Calculated properties

Within r²SCAN, RhCoCl$_{6}$ in R$\bar{3}$ is found to have a cell volume V (hexagonal axes) of 485.8 Å³ and a number of atoms in the cell of 24.

Within SevenNet-0 (machine-learned potential), OsLu$_{2}$LiO$_{6}$ in P2$_{1}$/c is found to have a cell volume V (20 atoms) of 226.5 Å³.

SrIrRh2In4 in C2/m was studied in HSE, where its unit-cell volume (Z = 2) equals 344.7 Å³.

InO in I4/mmm was studied in HSE, where its cell volume V (Z = 4) equals 145.3 Å³ and its volume per atom equals 18.16 Å³.

HgPb$_{3}$STe$_{3}$ in Pm was studied in DFT-LDA, where its cell volume (8 atoms) equals 280.0 Å³.

Within r²SCANh, xenotime-type LuPO$_{4}$ is found to have a cell volume of 274.1 Å³, a number of atoms in the cell of 24 and a volume per atom of 11.42 Å³.

Within GGA-PBE, β-BeO is found to have a conventional cell volume (Z = 4) of 58.28 Å³.

Within HSE, Cu$_{6}$Zn$_{2}$Au$_{3}$ in C2/m is found to have a volume of the conventional unit cell (Z = 2) of 306.9 Å³ and a volume per atom of 13.95 Å³.